LDA gives Au2HgSiSeTe3 (space group P1) a calculated energy gap of 0.22 eV.
PBEsol predicts that Bi2O2Te (space group I4/mmm) has an E_form of -0.95 eV per atom.
HSE06 + spin-orbit coupling gives the silver copper aluminum telluride AgCuAl2Te4 (space group #121) an undoped electrical conductivity over relaxation time at 900 K of 0.0013 ×10¹⁸ per Ω m s.
r2SCAN + spin-orbit coupling gives C12H13NO3 (space group #4) a SOC-induced valence-band spin splitting of 0.00 meV and a conduction-electron spin splitting of 0.00 meV.
HSE06 + spin-orbit coupling gives holes in calcium tin telluride Ca2SnTe3 (space group #71) a Seebeck coefficient at 900 K and a carrier concentration of 1e+18 cm⁻³ of 694 μV K⁻¹, a Seebeck coefficient at 900 K and a carrier concentration of 1e+19 cm⁻³ of 497 μV K⁻¹, a Seebeck coefficient at 900 K and a carrier concentration of 1e+20 cm⁻³ of 298 μV K⁻¹ and a Seebeck coefficient at 900 K and a carrier concentration of 1e+21 cm⁻³ of 92 μV K⁻¹.
PET-MAD-S 1.6 (machine-learned potential) gives In2SnBi2 (space group C2/m) (+1% biaxial strain in the (100) plane) (remark: doubtful: it relaxed to a cell whose proportions differ from the given one's by over 8%) an elastic strain energy of 0.043 meV atom⁻¹ and a direction-averaged in-plane stress σ_ip (positive for tension) of 0.067 GPa.
r2SCAN gives the (110) surface of potassium lithium gadolinium hydride K2LiGdH6 (space group #225) (remark: may be polar) a surface energy per unit area of 0.54 J m⁻².
r2SCAN gives the strontium silver zinc antimonide Sr3Ag2Zn2Sb4 (space group #164) (shear strain of +2.25% between the [1-100] and [0001] directions) an average distance from each atom to its closest neighbor of 2.918 Å, a shortest Sr–X distance (X in the first shell) of 3.376 Å and a distance from Sr to its farthest first-shell neighbor of 3.833 Å.